Computed values

HSE06 gives the (10-10) face of Al5 Cu1 Y3 (P-62m) (d$_{slab}$ = 6.0 Å) an E$_{vac}$ − E$_{F}$ of 3.40 eV.
r2SCAN+U and HSE06 predicts that Ca2 Cr1 O6 V1 (P2$_{1}$/c) has a static ε$_{r}$ of 40.7.
r2SCAN+rVV10 predicts that BaSrMgAsP (Cmc21) (at 600 K) has a phonon thermal conductivity in the a direction inside one 100 nm grain of 1.6 W/m-K, a single-grain lattice thermal conductivity κ$_{l}$ (b axis, 100 nm grain) of 0.80 W/m-K and a κ$_{L}$ ∥ c (within one 100 nm grain) of 1.0 W/m-K.
r2SCAN+rVV10 gives hexagonal NbN(10-10)/cuprite Cu$_{2}$O(110) (remark: this method failed a lab check: work of separation) a work of separation W$_{sep}$ of 1.30 J/m^2.
r2SCAN+rVV10 predicts that Rb3 S8 Sn1 Y3 (R-3m) has an E$_{hull}$ of 21 meV per atom, a cohesion energy of 4.74 eV per atom, a mass density of 3.54 g cm⁻³ and a formation energy per atom including spin-orbit coupling of -1.828 eV per atom.
r2SCAN gives La1 O6 Te1 Ti1 (P312) a mean atoms-in-molecules (AIM) basin volume for La of 19.5 Å³, a mean atoms-in-molecules (AIM) basin volume for Ti of 7.1 Å³, a mean atoms-in-molecules (AIM) basin volume for Te of 10.4 Å³ and a mean atoms-in-molecules (AIM) basin volume for O of 14.7 Å³.
r2SCAN gives As2 Cu1 Ni1 (P-3m1) an ω$_{p}$ of 6.04 eV, a square root of the mean-square Fermi velocity of 7.97 ×10⁵ m/s, a product of resistivity and mean free path of 11.2 ×10⁻¹⁶ Ω m², a plasma frequency along the direction where it is lowest of 5.01 eV, a maximum Drude plasma frequency of 6.49 eV and a ρ$_{0λ}$ along the best axis of 9.84 ×10⁻¹⁶ Ω m².
r2SCAN gives Al1 Ba1 Mg1 Zn2 (I4mm) a shortest Zn–Al bond length of 2.61 Å, a shortest Mg–Zn bond length of 2.78 Å and a shortest Ba–Zn bond length of 3.53 Å.
r2SCAN+rVV10 predicts that Al$_{0.53}$Hf$_{0.36}$Si$_{0.11}$O$_{1.735}$ glass (remark: a learned potential made the glass) has a ρ of 5.644 g cm⁻³, an E-modulus of 141.044 GPa, an avg. CN of cations of 5.123, an average bond length of 1.924 Å and a per-atom formation energy of -3.364 eV per atom.
r2SCAN+rVV10 predicts that Ca2 Cl7 Cs2 Tl1 (I4/mmm) has a centroid of the occupied Cl 3p PDOS (E$_{VBM}$ = 0) of -0.94 eV.
HSE06 predicts that Ba2 Np1 S6 Sc1 (P2$_{1}$/c) has a calculated smallest valence-to-conduction band separation at the same k-point of 1.60 eV.
r2SCAN predicts that Na2CaI2Br2 (C2/m) has a r2SCAN E$_{g}$ w/o SOC of 3.84 eV.
PBEsol gives Mo2 Nb1 Ru1 (Ama2) a softest optical mode frequency at q = 0 (negative if unstable) of 49.68 cm⁻¹.
LDA predicts that Al1 Co1 Ti2 (F-43m) has a total magnetic moment per atom of 0.49 μB per atom.
r2SCAN+rVV10 predicts that fcc Ag(110)/cubic K$_{2}$SiF$_{6}$(110), fit 3 (remark: this method failed a lab check: work of separation) has a work of separation W$_{sep}$ of 0.314 J/m^2.
r2SCAN + SOC gives Al1 Cu1 Se4 Sn1 (I-4) (remark: The undoped crystal's own electrons and holes change the coefficient by 10 μV/K or more up to 10¹⁸ per cm³ at 900 K, and the second set's often at heavier doping and lower temperature too. Those values hang on the gap, and on giving electrons and holes the same relaxation time. r2SCAN usually makes a gap too narrow. HSE06 gives these bands a gap of 1.52 eV) a Seebeck coefficient along a at zero doping and T = 600 K of -556 μV K⁻¹, a Seebeck coefficient along a at zero doping and T = 900 K of -390 μV K⁻¹, a Seebeck tensor component S$_{cc}$ at 600 K without doping of -336 μV K⁻¹ and a Seebeck tensor component S$_{cc}$ at 900 K without doping of -135 μV K⁻¹.